DFT results

1. trigonal KInBr3 (space group P-3): r²SCAN+rVV10 In–Br nearest-neighbor distance 2.61 Å, K–Br nearest-neighbor distance 3.24 Å
2. triclinic C14H9Cl3N2 (space group P-1): r²SCAN+rVV10 convex hull distance ΔE_hull 308 meV/atom, cohesive energy 5.13 eV/atom, crystallographic density D_x 1.67 g/cm³